First-principles data

r2SCAN (on a learned potential's structures, which DFT didn't relax again where its forces were small, with any size correction from that potential's own relaxations) predicts that NdPaO4 [Fd-3m, no. 227] (ion: Cu, by: interstitial, directions: 1) has an interstitial Cu migration barrier along the lowest-energy path of 2.76 eV.